At the r2SCAN+rVV10 level, Im-3m Nb(110) on Pnma Ir2Si(001) shows a work per unit area to separate the interface into two free surfaces of 5.07 J m-2, a shortest interatomic distance across the interface of 2.54 Å and a Φ(Nb) − Φ(Ir₂Si) of -0.50 eV.
At the r2SCAN level, Co₂NbTi (space group P4/mmm) shows an electric field gradient Vzz at Ti of -1.04 ×10²¹ V/m², a quadrupole asymmetry parameter for titanium of 0.00, an absolute value of eQV_zz/h at the titanium nucleus of 6.23 MHz, a max. NQR freq. (Ti) of 1.33 MHz, an electric field gradient Vzz at Nb of 1.29 ×10²¹ V/m² and a quadrupole asymmetry parameter for niobium of 0.00.